Free carriers (electrons) in monoclinic Ag$_{3}$SbSe$_{2}$S$_{2}$ in C2 was studied in r2SCAN with spin–orbit coupling (remark: The undoped crystal's own electrons and holes change the coefficient by 10 μV/K or more up to 10¹⁸ per cm³ at 900 K, and the second set's often at heavier doping and lower temperature too. Those values hang on the gap, and on giving electrons and holes the same relaxation time. r2SCAN usually makes a gap too narrow. HSE06 gives these bands a gap of 1.07 eV), where its thermoelectric power at 300 K and a carrier density of 1e+18 cm⁻³ equals -285 μV/K, its thermoelectric power at 300 K and a carrier density of 1e+19 cm⁻³ equals -116 μV/K and its thermoelectric power at 300 K and a carrier density of 1e+20 cm⁻³ equals -34 μV/K.
Within r2SCAN with spin–orbit coupling, holes in RbPaF6 in Cmme (remark: The holes are so heavy that they may hop rather than move in bands, which the calculation assumes) is found to have a (S²σ/τ)_max at T = 300 K of 4.7 ×10¹⁰ W/(m K² s), a (S²σ/τ)_max at T = 600 K of 5.2 ×10¹⁰ W/(m K² s) and a (S²σ/τ)_max at T = 900 K of 5.7 ×10¹⁰ W/(m K² s).
Within r2SCAN+rVV10, monoclinic Tl$_{2}$Y$_{2}$HfSe$_{6}$ in C2/m is found to have a centre of gravity of the occupied Se 4p states with respect to the top of the valence band of -2.48 eV.
Within r2SCAN+rVV10, amorphous Ge$_{15}$P$_{15}$Se$_{35}$Te$_{35}$ (remark: a learned potential made the glass) is found to have an average Z*(Ge) of 2.39 e, an average Z*(P) of 0.59 e, an average Z*(Se) of -1.23 e and an average Z*(Te) of -0.11 e.
Within r²SCAN, trigonal NaFeO$_{6}$Br in P312 is found to have a net magnetization of 0.2 μ_B/atom.
IrBrCl2 in C2/m was studied in r2SCAN+rVV10, where its calculated smallest direct gap equals 1.95 eV and its calculated fundamental gap including spin–orbit effects equals 1.83 eV.
Within r2SCAN with HSE06 band edges, a La substitutional on Sr in cubic Sr$_{2}$NF (strontium nitride fluoride) in Fd$\bar{3}$m (optimal growth conditions for forming the defect) is found to have a formation energy with the Fermi level at midgap of -0.50 eV.
Within r²SCAN, cubic Er$_{2}$CdS$_{4}$ in Fd$\bar{3}$m (temp. 600 K) is found to have a third- to second-order force ratio F$_{3}$/F$_{2}$ in percent at classical thermal displacements of 28, a percent of heat-carrying phonon scattering due to four-phonon processes of 17 and a percentage contribution of tunneling to thermal conductivity of 7.
Within r²SCAN, Ba8RhPt2Ag in P2/m is found to have a zz component of the Rh electric-field-gradient tensor in its principal axis system of -1.02 ×10²¹ V/m², a zz component of the Ag electric-field-gradient tensor in its principal axis system of 5.03 ×10²¹ V/m² and an EFG asymmetry parameter η at the Ag site of 0.29.
monoclinic MgTi$_{11}$O$_{20}$ in Cm was studied in r2SCAN+U, where its mean Mg Bader volume equals 4.8 Å^3, its mean Ti Bader volume equals 7.8 Å^3 and its mean O Bader volume equals 14.3 Å^3.
A Zr vacancy defect in orthorhombic CaZr$_{2}$TeO$_{8}$ in Cmmm (optimal growth conditions for forming the defect) was studied in r2SCAN with HSE06 band edges, where its E$_{f}$(q = +4, E$_{F}$ = E$_{VBM}$) equals 3.65 eV, its E$_{f}$(q = +3, E$_{F}$ = E$_{VBM}$) equals 4.23 eV, its E$_{f}$(q = +1, E$_{F}$ = E$_{VBM}$) equals 5.18 eV, its E$_{f}$(q = -1, E$_{F}$ = E$_{VBM}$) equals 7.59 eV, its E$_{f}$(q = -2, E$_{F}$ = E$_{VBM}$) equals 9.26 eV and its E$_{f}$(q = -3, E$_{F}$ = E$_{VBM}$) equals 11.80 eV.
Within r²SCAN, Fe$_{60}$Ni$_{20}$B$_{20}$ glass (remark: a learned potential made the glass; this method failed its lab check) is found to have a lattice thermal conductivity κ$_{L}$ at 300 K of 0.94 W m-1 K-1.
tetragonal FeRh$_{5}$Pt$_{4}$ in P4/mmm was studied in r²SCAN, where its net magnetization equals 0.0 μ_B/atom.
Within r²SCAN, tetragonal BeZn$_{2}$CdS$_{4}$ in P$\bar{4}$2m is found to have a calculated minimum direct energy gap of 2.724 eV.
Within r²SCAN, cubic VRu$_{2}$Zn in Fm$\bar{3}$m is found to have a density of states at the Fermi level of 0.84 per eV per atom.
Within r2SCAN+U, CaSc2VO6 in P1 is found to have a width of the fully spin-polarized energy window below the VBM of 1.46 eV and an E$_{CBM}$(opposite spin) − E$_{CBM}$ of 0.69 eV.